Calculated properties

DFT-HSE06 predicts that orthorhombic Pb2HfZrF12 (space group C222) has a computed band gap of 6.55 eV.
DFT-HSE06 gives monoclinic Sr3ZnIrO6 (space group C2/c) a computed band gap of 1.41 eV.
DFT-HSE06 gives monoclinic CdZn4Se3Te2 (space group Cm) (biaxially strained by +0.8% in the (001) plane) a computed band gap of 1.65 eV.
DFT-HSE06 predicts that tetragonal SrMnF4 (space group I41/a) has a computed band gap of 5.81 eV.
r²SCAN+rVV10 predicts that rhombohedral Ge3Bi2Te6 (space group R-3m) (+1.8% shear deformation between [1-100] and [0001]) has a computed band gap of 0.70 eV. In experiments on unstrained Ge3Bi2Te6 (R-3m), the band gap is 0.24 eV (0 K).
DFT-HSE06 predicts that Cs2Sc2Sb2O7 (space group P-3m1) has a computed band gap of 4.66 eV.
DFT-HSE06 predicts that rhombohedral TlAg2AsCl6 (space group R3) has a computed band gap of 3.68 eV.
r²SCAN+rVV10 gives Tl3Np3PuSe8 (space group R-3m) a computed band gap of 0.00 eV.
r²SCAN+rVV10 gives MnP-type WP (space group Pnma) a computed band gap of 0.00 eV. Experiment gives WP (Pnma) a band gap of 0 eV (B31, a metal, no gap).
DFT-HSE06 gives rhombohedral KRhSe2 (space group R-3m) (uniaxial strain ∥ [0001]: +2%) a computed band gap of 1.83 eV.
r²SCAN+U gives monoclinic CaNiCoO(PO4)2 (space group Pm) a computed band gap of 0.29 eV.
DFT-HSE06 predicts that triclinic C16H11ClOSe (space group P-1) has a computed band gap of 3.67 eV.